When fcc Cu(111) grown on rhombohedral KYS₂(0001), fit 4 is calculated with r²SCAN+rVV10, the shortest distance across is 3.17 Å and the interface dipole is 2.60 eV.
When cubic Cu₃TaS₄(110) grown on orthorhombic Sb₂Se₃(101) is calculated with r²SCAN+rVV10, the shortest distance across is 2.27 Å.
When cubic RuAl(100) grown on rhombohedral Te₄O₉(0001) is calculated with r²SCAN+rVV10, the shortest distance across is 1.87 Å and the interface dipole is -0.770 eV.
We ran r²SCAN+rVV10 on tetragonal WB(001) grown on hexagonal BaAgSb(101̄0) and found that its shortest distance across is 2.21 Å and its interface dipole is 0.95 eV.
When fcc Au(111) grown on hexagonal SrAgP(0001) is calculated with r²SCAN+rVV10, the shortest distance across is 2.39 Å and the interface dipole is 0.499 eV.
When cubic TaC(100) grown on orthorhombic FeP₂(010) is calculated with r²SCAN+rVV10, the shortest distance across is 1.82 Å and the interface dipole is -1.46 eV.
We ran r²SCAN+rVV10 on NiAs-type RhTe(101̄0) grown on cubic GaAs(110) and found that its shortest distance across is 2.49 Å and its interface dipole is 0.24 eV.
When fcc Ag(111) grown on SiO₂(001) (I4̄2d), fit 3 is calculated with r²SCAN+rVV10, the shortest distance across is 2.26 Å and the interface dipole is -2.80 eV.